First-principles data

With r²SCAN+rVV10, we obtain for ScNb₄Te₈ (No. 194) a mean Bader basin volume (Sc) of 11.5 Å³, a mean Bader basin volume (Nb) of 16.3 Å³ and a mean Bader basin volume (Te) of 33.5 Å³.